compound  space group  functional  result
tin selenide (Sn₃Se₂)  #139  BEEF-vdW  unit cell volume 297.5 Å³; number of atoms in the cell 10; volume per atom 29.75 Å³
rock-salt CdS  Fm-3m  PBE+D3  cell volume (Z = 4) 162.9 Å³; volume per atom 20.36 Å³
titanium zinc germanide (Ti₂ZnGe₃)  #38  HSE12s  cell volume V (Z = 2) 186.7 Å³
MgGeN₂  #160  r²SCAN  volume of the unit cell (hexagonal axes) 143.5 Å³; number of atoms in the cell 12; volume per atom 11.96 Å³
ZrHfSrEuO₆  #216  r²SCAN  volume of the conventional unit cell 561.2 Å³; number of formula units Z 4
Sc₄Sb₂BiP  #164  MACE-MPA-0 (machine-learned potential)  volume of the conventional unit cell (Z = 1) 193.6 Å³
KNaNiF4  Fmm2  GGA-PBE  unit cell volume 405.8 Å³; number of atoms in the cell 28
iron selenide (Fe₃Se₄)  #12  GGA-PBEsol  cell volume 215.8 Å³; number of formula units Z 2
AgLaSbF  #129  r²SCAN  volume of the conventional unit cell 171.2 Å³; number of formula units Z 2; volume per atom 21.40 Å³
ZrNF  P21/c  HSE  volume of the unit cell 151.3 Å³; number of formula units Z 4; volume per atom 12.61 Å³
half-Heusler PtMnSb  -  r²SCAN  unit cell volume 239.5 Å³; number of formula units Z 4
Ba2GaTaO6  Fm-3m  r2SCAN+D3(BJ)  unit cell volume (Z = 4) 519.5 Å³; volume per atom 12.99 Å³